When LaCoAs [I4₁md] is calculated with MACE-MPA-0 (machine-learned potential), the C44 is 35.49 GPa, the VRH Poisson's ratio is 0.317, the longitudinal acoustic velocity (polycrystalline average) is 4.311 km s⁻¹, the polycrystalline shear wave velocity is 2.230 km s⁻¹ and the θ_D^el is 272.6 K.
We ran PET-OMAD-S (machine-learned potential) on Li₄CdN₂ [R3̄m] and found that its C44 is 36.82 GPa, its VRH Poisson's ratio is 0.223, its longitudinal acoustic velocity (polycrystalline average) is 5.879 km s⁻¹, its polycrystalline shear wave velocity is 3.510 km s⁻¹ and its θ_D^el is 522.5 K.
We ran PET-OMat-S (machine-learned potential) on Ga₃BP₄ [R3m] and found that its C44 is 50.24 GPa, its VRH Poisson's ratio is 0.235, its empirically estimated Vickers hardness is 8.481 GPa, its longitudinal acoustic velocity (polycrystalline average) is 6.478 km s⁻¹, its polycrystalline shear wave velocity is 3.812 km s⁻¹ and its θ_D^el is 475.9 K.
We ran SevenNet-0+D3(BJ) (machine-learned potential) on Ca3Sc4O9 [R3] and found that its C44 is 41.29 GPa, its VRH Poisson's ratio is 0.316, its longitudinal acoustic velocity (polycrystalline average) is 7.788 km s⁻¹, its polycrystalline shear wave velocity is 4.038 km s⁻¹ and its θ_D^el is 573.3 K.